Q: What does r2SCAN give for the NiSi2/AlN(000-1) contact?
A: The γ_int is 1.78 J/m².

Q: What does r2SCAN give for the YSi/Si(001) contact, with interfacial Bi?
A: The γ_int is 1.02 J/m².

Q: What does r2SCAN give for YPt3 on Ge(111)?
A: The γ_int is -0.04 J/m².

Task: estimate the r2SCAN result for the Ni3Sb/α-Ga2O3(0001) contact.
Answer: γ_int 1.38 J/m²

Task: estimate the r2SCAN result for SrGe on Si(001).
Answer: γ_int 0.52 J/m²

Task: estimate the r2SCAN result for the Be/H-terminated diamond(110) contact.
Answer: γ_int 0.87 J/m²

Task: estimate the r2SCAN result for Au2Ga on Ge(110).
Answer: γ_int 0.36 J/m²

Task: estimate the r2SCAN result for Hf on InGaP2(001).
Answer: γ_int -1.57 J/m²

Task: estimate the r2SCAN result for the WSi2/H-terminated diamond(111) contact.
Answer: γ_int 1.41 J/m²

Task: estimate the r2SCAN result for the RhGa/6H-SiC(000-1) contact.
Answer: γ_int 1.50 J/m²

Task: estimate the r2SCAN result for the TaSn2/SiGe(110) contact.
Answer: γ_int 1.00 J/m²

Q: What does r2SCAN give for the Lu5Si3/Si(001) contact, with interfacial Ba?
A: The γ_int is 0.84 J/m².

Task: estimate the r2SCAN result for LaPt2 on GaN(10-10).
Answer: γ_int 0.77 J/m²

Task: estimate the r2SCAN result for the LaPt5/6H-SiC(000-1) contact.
Answer: γ_int 0.55 J/m²

Task: estimate the r2SCAN result for the Rh2Sb/AlGaSb2(001) contact.
Answer: γ_int 0.00 J/m²

Task: estimate the r2SCAN result for the Sb/β-Ga2O3(-201) contact.
Answer: γ_int 1.12 J/m²